Computed values

At the r²SCAN level, ScTi₃O [Pm3̄m, #221] shows a K_0 of 131 GPa.
At the r²SCAN level, Ba₄Pd₂Au [I4̄2d, #122] shows a K_0 of 26 GPa.
According to r²SCAN, KCd(OCN)₃ [Pnma, #62] has a K_0 of 28 GPa.
According to r²SCAN, HfNbCAs [P6₃mc, #186] has a K_0 of 199 GPa.